According to r2SCAN+rVV10, Cs$_3$CeNd$_2$S$_6$ (C2/m, #12) has a nearest neighbours (Nd–S) of 2.87 Å, a nearest neighbours (Ce–S) of 2.88 Å and a nearest neighbours (Cs–S) of 3.49 Å.
At the DFT-r2SCAN level, Zr$_2$Rh$_4$In$_3$ (C2/m, #12) shows a states at the Fermi level of 0.30 per eV per atom.
At the r2SCAN+U level, NaCuRhF$_6$ (P4$_2$nm, #102) shows a volume of 12.1 Å³/atom.
According to HISS, the (010) surface of CaYO2Cl (C2/m) (5.9 Å film) has a surface ionization energy of 6.54 eV.
At the r2SCAN shifted to the HSE06 gap level, La$_3$CrWO$_6$S$_3$ (P6$_3$/m, #176) shows a refractive index at 589 nm (across c) of 2.58 and a refractive index at 589 nm (along c) of 2.74.
According to r2SCAN with HSE06 band edges, H at an interstitial site in BiCuPtS$_3$ (P2$_1$2$_1$2$_1$, #19) (in the growth that favours it most) has a formation energy with Fermi level at valence band top (charge +1) of 0.54 eV and a formation energy with Fermi level at valence band top (charge -1) of 2.68 eV.
According to DFT-r2SCAN, Sr$_2$ZnF$_6$ (P2$_1$/c, #14) has an electron density of states mass of 0.54 m_e, an effective density of conduction states at 300 K of 1e+19 per cm³, a distance to the next conduction band of 2.07 eV, a hole mass of 23 m_e, a hole density of states mass of 17 m_e and an effective density of valence states at 300 K of 1.7e+21 per cm³.
At the r2SCAN+U level, Na$_4$Fe$_3$AlO$_8$ (P1, #1) shows a volume of 13.3 Å³/atom.